CaCrTi(PO4)3 in R3c | r2SCAN+U | mean Ca Bader volume 13.2 Å³ | mean Cr Bader volume 7.5 Å³ | mean Ti Bader volume 6.8 Å³ | mean P Bader volume 2.8 Å³ | mean O Bader volume 15.8 Å³
Au5Ga4 in I4/m | DFT-r2SCAN | mean Au Bader volume 23.2 Å³ | mean Ga Bader volume 17.1 Å³
Cs2AgSe6 in P-1 | r2SCAN+rVV10 | mean Cs Bader volume 37.7 Å³ | mean Ag Bader volume 24.1 Å³ | mean Se Bader volume 32.7 Å³
Tl3Bi2PuS6 in C2/m | r2SCAN+rVV10 | mean Tl Bader volume 29.8 Å³ | mean Bi Bader volume 22.0 Å³ | mean Pu Bader volume 20.7 Å³ | mean S Bader volume 28.0 Å³
Pd5PtBi2 in Pbam | DFT-r2SCAN | mean Pd Bader volume 16.5 Å³ | mean Pt Bader volume 19.0 Å³ | mean Bi Bader volume 18.5 Å³
Mn2(SO4)(OH)2 in C2/c | r2SCAN+U | mean Mn Bader volume 10.8 Å³ | mean H Bader volume 2.1 Å³ | mean S Bader volume 3.5 Å³ | mean O Bader volume 14.7 Å³
Sr2Ge2Bi in P4/mbm | r2SCAN+rVV10 | mean Sr Bader volume 20.2 Å³ | mean Ge Bader volume 31.1 Å³ | mean Bi Bader volume 39.5 Å³
Na2VO(P2O7) in P21/c | r2SCAN+U | mean Na Bader volume 8.9 Å³ | mean V Bader volume 7.3 Å³ | mean P Bader volume 2.8 Å³ | mean O Bader volume 15.8 Å³
Ca2ZnIn5 in I4/mmm | DFT-r2SCAN | mean Ca Bader volume 14.2 Å³ | mean Zn Bader volume 23.8 Å³ | mean In Bader volume 28.8 Å³
CaZn4Al2 in I4/mmm | DFT-r2SCAN | mean Ca Bader volume 13.5 Å³ | mean Zn Bader volume 19.1 Å³ | mean Al Bader volume 14.6 Å³
SrMg6Zn2 in P4/mmm | DFT-r2SCAN | mean Sr Bader volume 21.4 Å³ | mean Mg Bader volume 18.3 Å³ | mean Zn Bader volume 39.5 Å³
ordered BaIn3.5Ga0.5 in P-4m2 | DFT-r2SCAN | mean Ba Bader volume 30.0 Å³ | mean In Bader volume 29.8 Å³ | mean Ga Bader volume 26.0 Å³